When rock-salt lead telluride (#225) (r2SCAN+rVV10 optimized structure) is calculated with r2SCAN+rVV10 with independent particles and HSE06's gap (remark: at long wavelengths), the optical refractive index is 4.70 and the double refraction is 0.000. In experiments on it, the refractive index is 5.7 (rock salt, 300 K). When zinc-blende beryllium telluride is calculated with DFT-r2SCAN, the optical refractive index is 2.623. When it is measured, the refractive index is 2.65 (at 589 nm). When weissbergite (TlSbS2) (P-1) (on the r2SCAN+rVV10 structure) is calculated with r2SCAN+rVV10 with independent particles and r2SCAN+rVV10's gap (remark: at long wavelengths), the optical refractive index is 3.18 and the double refraction is 0.536. We ran HSE06, on the structure from r2SCAN+U, of the electrons alone, at long wavelengths on nickel orthosilicate spinel and found that its optical refractive index is 1.950 and its double refraction is 0.000. As measured, Ni2SiO4 (orthorhombic, Pnma) has a refractive index of 1.976 (at 589 nm, least principal value).